We ran r2SCAN+rVV10 on Bi2O5 (space group C2/c) and found that its E_form is -0.80 eV per atom. We ran r²SCAN on MoZnSr2O6 (space group P21/c) and found that its E_form is -2.60 eV per atom. We ran RPA@r2SCAN on nickel digermanide (space group Pnnm) and found that its E_form is -0.05 eV per atom. When VZn2Al (space group P4/mmm) is calculated with r²SCAN, the E_form is -0.19 eV per atom. When MgInSn (space group I4mm) is calculated with r²SCAN, the E_form is -0.01 eV per atom. When W2Ga2Al7 (space group C2/m) is calculated with r²SCAN, the E_form is -0.06 eV per atom. We ran r²SCAN on AlAuFe2 (space group I4/mmm) and found that its E_form is -0.17 eV per atom. We ran r2SCAN+rVV10 on PbGe3Se4 (space group Pm) and found that its E_form is -0.30 eV per atom. When NbBiSrO5 (space group P21/c) is calculated with r2SCAN+rVV10, the E_form is -2.60 eV per atom. When Au3Ti (space group Pmmn) is calculated with GGA-PBEsol, the E_form is -0.38 eV per atom. When Zn3LaAs3 (space group R-3) is calculated with r²SCAN, the E_form is -0.72 eV per atom. When PdFe5 (space group Cmmm) is calculated with r²SCAN, the E_form is -0.02 eV per atom. When Ni2CaAs2 (space group I4/mmm) is calculated with r2SCAN+rVV10, the E_form is -0.74 eV per atom. When ZnMgSeTe (space group Cc) is calculated with PBEsol+D3(BJ) (remark: doubtful: it includes the strain energy of another functional's geometry), the E_form is -0.63 eV per atom. When Y4CoInGe4 (space group C2/m) is calculated with r²SCAN, the E_form is -0.82 eV per atom. We ran N12 on ZnCsRbO2 (space group I4mm) and found that its E_form is -1.17 eV per atom.